## layered RhLiO₂
GW (G₀W₀@PBE) results
calculated Eg: 2.62 eV

## argutite (GeO₂), +1.5% biaxial strain in the (001) plane
PBE results
strain energy per atom: 3.496 meV atom⁻¹
avg. in-plane stress (+ = tension): 4.191 GPa

## Nb2N3 (P-4m2)
PBEsol results
bulk resistivity at room temperature: 45.9 μΩ cm

## TaBiO₄ (C2/c, monoclinic), temperature: 300
Boltzmann equation in PET-OMAD (on a structure that the potential relaxed and DFT didn't) results
MLIP-BTE ⟨κ_lat⟩ at 300 K: 3.00 W/(m K)
maximum directional lattice thermal conductivity κ_lat at T = 300 K (BTE with MLIP force constants): 4.10 W/(m K)
MLIP-BTE phonon thermal conductivity at 300 K, minimised over all directions: 2.40 W/(m K)
ratio of largest to smallest principal lattice thermal conductivity at 300 K from the phonon Boltzmann equation with a machine-learnt potential: 1.69
average isotopically pure lattice thermal conductivity at 300 K (BTE, machine-learning potential): 3.00 W/(m K)
average phonon broadening relative to mode frequency at 300 K from the BTE with a machine-learning force field: 3.7 %